cubic CaZrO3 (space group Pm-3m) by r2SCAN50 → unit cell volume (Z = 1) 67.57 Å³, volume per atom 13.51 Å³
Na3In3TcO8 (space group R-3m) by r²SCAN → unit cell volume (hexagonal axes) 584.5 Å³, number of formula units Z 3, volume per atom 12.99 Å³
Au2O2Se (space group #139) by PBEsol → unit cell volume 141.6 Å³, number of formula units Z 2, volume per atom 14.16 Å³
ordered Sc0.25Ga0.5In0.25N (space group #25) by PET-OMat-S (machine-learned potential) → unit cell volume 108.1 Å³, number of atoms in the cell 8, volume per atom 13.51 Å³
SnCs2Cl6 (space group #139) by r²SCAN → unit cell volume 576.0 Å³, number of formula units Z 2
Ga4NPAs2 (space group #111) by mBEEF → unit cell volume 151.7 Å³, number of atoms in the cell 8
AgErSrSi3 (space group #69) by r²SCAN → unit cell volume 1022 Å³, number of atoms in the cell 48
Ir2RhFe2Y2B4 (space group #69) by r²SCAN → unit cell volume (Z = 4) 558.8 Å³
Ge2SiO6 (space group #136) by HSE06 → unit cell volume (18 atoms) 157.3 Å³
TaTe2 (space group Pa-3) by rVV10 → unit cell volume (12 atoms) 335.1 Å³
Ta7Si2N10 (space group #194) by r²SCAN → unit cell volume (Z = 2) 409.3 Å³, volume per atom 10.77 Å³
AlLaB4 (space group #55) by r²SCAN → unit cell volume (24 atoms) 272.4 Å³